Calculated properties

Ni2O9Rb2Se3 in No. 160 by r2SCAN+U → cell volume V (hexagonal axes) 716.6 Å³, number of atoms in the cell 48
Al3As3GaP in No. 160 by r2SCAN-L → cell volume V (hexagonal axes) 532.0 Å³, number of atoms in the cell 24, volume per atom 22.17 Å³
CoPbSc2 in No. 123 by PBEsol → cell volume V (Z = 1) 77.21 Å³
β-CCuNS in No. 160 by HSE06 → cell volume V (hexagonal axes) 215.4 Å³, number of formula units Z 3